Within r2SCAN+D3(BJ)+SOC, intermetallic Mg3AgZn2 [P4/mmm] is found to have a cell volume of 102.4 Å³ and a number of formula units Z of 1.

GaAl2PN2 [Cm] was studied in BLYP+D3, where its cell volume V equals 167.8 Å³ and its number of atoms in the cell equals 12.

Ag2ScGaSSe3 [P1] was studied in PBEsol, where its unit-cell volume (Z = 1) equals 195.8 Å³.

Within r2SCAN+U, the copper nickel gallium fluoride CuNiGaF6 [P-31c] is found to have a conventional cell volume (Z = 2) of 212.4 Å³.